Ge2 La1 Ni1 Pd1 (space group P4/nmm)
functional: DFT (r2SCAN)
remark: metallic, and in good metals electrons carry most of the heat
Pugh ratio (K/G): 2.29
longitudinal elastic wave velocity (v_l): 4.80 km/s
transverse sound velocity: 2.52 km/s
Debye sound velocity v_D: 2.82 km/s
T_D: 320 K
minimum lattice thermal conductivity: 0.79 W m-1 K-1